Calculated properties

Within r²SCAN+rVV10, tetragonal Rb5PdO2I (#123) is found to have a CBM effective mass of 1.20 m₀. cubic SnTe3O8 (#206) was studied in r²SCAN, over all directions, where its CBM effective mass equals 1.17 m₀.